Simulation summary

1. BaSr4O5 (I4/mmm): r2SCAN+D4 (remark: without LO-TO splitting) highest optical phonon frequency at Γ 451 cm^-1
2. Cr3Sr2O8 (P-1), temp. 300 K: r2SCAN+U phononic part of the thermal conductivity for heat flow along the crystallographic a axis 8.4 W/m·K, lattice thermal conductivity along the b axis 7.1 W/m·K, c-axis phonon thermal conductivity kph 7.2 W/m·K
3. antiperovskite Sc3CSn: LAK N(E) within ~0.4 eV of EF 0.433 states/eV per atom
4. ML h-BN on a Cd(10-10) electrode: r2SCAN+rVV10 shift of the vacuum level caused by the 2D overlayer -0.504 eV
5. Sn4Se7S (R3m): SCAN+rVV10 CBM effective mass 0.33 m_e
6. Zr2Sr3O7 (I4/mmm): the RPA on formation and cohesion (on r2SCAN's orbitals) RPA atomization energy per atom 6.26 eV/atom
7. SnSi3O8 (P3): PBEsol formation energy -2.45 eV/atom
8. Sn2Sc4N (I4/mmm): r2SCAN D(EF) with spin-orbit interaction 0.75 per eV per atom